CdSc2O4 in Fd-3m (temperature: 300) was studied in r2SCAN meta-GGA, where its max. principal κ_L (300 K, BTE, r2SCAN) equals 13.56 W/(m·K), its directionally averaged lattice thermal conductivity κ_l at 300 K for a monoisotopic composition (Peierls–Boltzmann equation, r2SCAN) equals 13.73 W/(m·K), its four-phonon (4ph) share of scattering among the phonons responsible for heat transport at 300 K from the Peierls–Boltzmann equation in r2SCAN equals 4.1 %, its Λ_50 at 300 K (phonon BTE, r2SCAN) equals 60.5 nm, its r2SCAN phonon thermal conductivity in the a direction at 300 K from Boltzmann transport theory equals 13.56 W/(m·K) and its κ_lat,b (300 K, BTE, r2SCAN) equals 13.56 W/(m·K).